DFT results

Within r2SCAN meta-GGA, C3ISr in P2_1/m, monoclinic is found to have a V/N of 18.9 Å³ per atom. Na3InCr2O6 in C2/m was studied in r²SCAN+U shifted to the HSE06 gap, where its refractive index extrapolated to infinite wavelength equals 1.90, its electronic part of the relative permittivity (εel) equals 3.59, its real refractive index (589 nm) equals 1.93, its Δn (long-wavelength limit) equals 0.120, its optical anisotropy Δn (589 nm) equals 0.131 and its Abbe number equals 35. Within r²SCAN+rVV10, Bi2Sn2Te5 in P-3m1, trigonal is found to have an interband part of Im ε(ω) at a photon energy of 3 eV of 15 and an interband part of Im ε(ω) at a photon energy of 5 eV of 4.5. Holes in the valence band of MoSe4W in P-6m2, hexagonal was studied in r²SCAN + SOC (remark: The undoped crystal's own electrons and holes change the coefficient by 10 μV/K or more up to 10¹⁸ per cm³ at 900 K, and the second set's often at heavier doping and lower temperature too. Those values hang on the gap, and on giving electrons and holes the same relaxation time. r2SCAN usually makes a gap too narrow. HSE06 gives these bands a gap of 1.27 eV), where its 900 K Seebeck coefficient when doped to 1e+18 carriers per cubic centimeter equals 390 μV K⁻¹, its 900 K Seebeck coefficient when doped to 1e+19 carriers per cubic centimeter equals 452 μV K⁻¹, its 900 K Seebeck coefficient when doped to 1e+20 carriers per cubic centimeter equals 261 μV K⁻¹ and its 900 K Seebeck coefficient when doped to 1e+21 carriers per cubic centimeter equals 97 μV K⁻¹. Cu5O13Sc5 in P1, triclinic was studied in r2SCAN meta-GGA, where its V/N equals 11.6 Å³ per atom. Within r2SCAN meta-GGA, Ti2N on O-terminated diamond(001) is found to have an energy per unit interface area of -4.32 J/m^2. CrSiV6 in Amm2, orthorhombic was studied in r2SCAN meta-GGA, where its occupation n_3d per V atom equals 4.0, its occupied V 3d band centre relative to EF equals -1.46 eV, its occupation n_3d per Cr atom equals 5.2, its occupied Cr 3d band centre relative to EF equals -1.55 eV, its occupation n_3p per Si atom equals 3.2 and its occupied Si 3p band centre relative to EF equals -3.71 eV. Within r2SCAN meta-GGA, Ag2Au8Y in C2/m, monoclinic is found to have a free-carrier plasma energy without interband screening of 4.92 eV, a lowest principal unscreened plasma frequency of 4.53 eV, a −ε1/ε2 at 633 nm of 0.99, a solar-weighted absorptance of an optically thick sample of 31 %, a daylight transmittance of a 10 nm film of 34 % and a hyperbolic bandwidth of 0.00 eV.